Simulation summary

We ran phonons alone in r2SCAN, at 300 K on MgPdAl (Cmcm) and found that its electron mean free path λ at 300 K (r2SCAN) is 11.7 nm.
When Mo$_3$SiP$_2$ (P$\bar{6}$2m) is calculated with phonons alone in r2SCAN, at 300 K, the electron mean free path λ at 300 K (r2SCAN) is 7.1 nm.
When ScTaOs$_2$ (Fm$\bar{3}$m) is calculated with phonons alone in r2SCAN, at 300 K, the electron mean free path λ at 300 K (r2SCAN) is 115.1 nm.
We ran phonons alone in r2SCAN, at 300 K on L12 hafnium trialuminide (Pm$\bar{3}$m) and found that its electron mean free path λ at 300 K (r2SCAN) is 11.3 nm.
When YCuGa3 (I4mm) is calculated with phonons alone in r2SCAN, at 300 K, the electron mean free path λ at 300 K (r2SCAN) is 12.2 nm.
We ran phonons alone in r2SCAN, at 300 K on CsRuHgAs (P4/nmm) and found that its electron mean free path λ at 300 K (r2SCAN) is 6.0 nm.
We ran phonons alone in r2SCAN, at 300 K on NaLiAu (Imma) and found that its electron mean free path λ at 300 K (r2SCAN) is 17.4 nm.
We ran phonons alone in r2SCAN, at 300 K on ZrNbGa$_6$ (P4/mmm) and found that its electron mean free path λ at 300 K (r2SCAN) is 18.0 nm.
When Na$_2$PtP (R3m) is calculated with phonons alone in r2SCAN, at 300 K, the electron mean free path λ at 300 K (r2SCAN) is 5.2 nm.
When LaCoGe$_2$Si (I4mm) is calculated with phonons alone in r2SCAN, at 300 K, the electron mean free path λ at 300 K (r2SCAN) is 9.1 nm.
We ran phonons alone in r2SCAN, at 300 K on LiSrGa3 (R-3m) and found that its electron mean free path λ at 300 K (r2SCAN) is 7.3 nm.
We ran phonons alone in r2SCAN, at 300 K on BaLaPt$_2$Sb$_2$ (P$\bar{3}$m1) and found that its electron mean free path λ at 300 K (r2SCAN) is 10.6 nm.
When ThAu$_3$ (P6$_3$/mmc) is calculated with phonons alone in r2SCAN, at 300 K, the electron mean free path λ at 300 K (r2SCAN) is 3.8 nm.
When HfTi$_2$B$_4$ (Immm) is calculated with phonons alone in r2SCAN, at 300 K, the electron mean free path λ at 300 K (r2SCAN) is 12.6 nm.
We ran phonons alone in r2SCAN, at 300 K on ThS (thorium monosulfide) (P6$_3$/mmc) and found that its electron mean free path λ at 300 K (r2SCAN) is 6.9 nm.
We ran phonons alone in r2SCAN, at 300 K on LiIr$_2$Sn (Fm$\bar{3}$m) and found that its electron mean free path λ at 300 K (r2SCAN) is 33.7 nm.
When Mg$_2$Pd$_5$Zn$_3$ (Cmmm) is calculated with phonons alone in r2SCAN, at 300 K, the electron mean free path λ at 300 K (r2SCAN) is 29.6 nm.
We ran phonons alone in r2SCAN, at 300 K on MgPd$_6$Pb (Fm$\bar{3}$m) and found that its electron mean free path λ at 300 K (r2SCAN) is 9.1 nm.
We ran phonons alone in r2SCAN, at 300 K on Li$_2$CuSi$_2$ (I4$_1$/amd) and found that its electron mean free path λ at 300 K (r2SCAN) is 15.2 nm.
We ran phonons alone in r2SCAN, at 300 K on Zr$_3$O (R$\bar{3}$c) and found that its electron mean free path λ at 300 K (r2SCAN) is 6.2 nm.
We ran phonons alone in r2SCAN, at 300 K on LiPtH (P-6m2) and found that its electron mean free path λ at 300 K (r2SCAN) is 27.4 nm.
We ran phonons alone in r2SCAN, at 300 K on CaCu$_4$Al (Cmmm) and found that its electron mean free path λ at 300 K (r2SCAN) is 11.7 nm.
When MgB (P63/mmc) is calculated with phonons alone in r2SCAN, at 300 K, the electron mean free path λ at 300 K (r2SCAN) is 27.9 nm.
When Li$_3$Pd$_4$Pb (P4/mmm) is calculated with phonons alone in r2SCAN, at 300 K, the electron mean free path λ at 300 K (r2SCAN) is 17.2 nm.
When CsNi$_2$Sb$_2$ (C2/m) is calculated with phonons alone in r2SCAN, at 300 K, the electron mean free path λ at 300 K (r2SCAN) is 5.7 nm.
We ran phonons alone in r2SCAN, at 300 K on Th2PdSi3 (P6/mmm) and found that its electron mean free path λ at 300 K (r2SCAN) is 7.2 nm.
When tetragonal titanium hydride is calculated with phonons alone in r2SCAN, at 300 K, the electron mean free path λ at 300 K (r2SCAN) is 7.6 nm.
We ran phonons alone in r2SCAN, at 300 K on KSr2Cu2 (P-6m2) and found that its electron mean free path λ at 300 K (r2SCAN) is 25.2 nm.
When KBaAu$_4$ (P6/mmm) is calculated with phonons alone in r2SCAN, at 300 K, the electron mean free path λ at 300 K (r2SCAN) is 13.7 nm.
When ScSe (P63/mmc) is calculated with phonons alone in r2SCAN, at 300 K, the electron mean free path λ at 300 K (r2SCAN) is 5.1 nm.
We ran phonons alone in r2SCAN, at 300 K on NaCa$_2$Rh$_2$H$_9$ (P$\bar{3}$m1) and found that its electron mean free path λ at 300 K (r2SCAN) is 10.9 nm.
When Sc$_3$Ir$_3$GeP$_2$ (P$\bar{6}$2m) is calculated with phonons alone in r2SCAN, at 300 K, the electron mean free path λ at 300 K (r2SCAN) is 4.8 nm.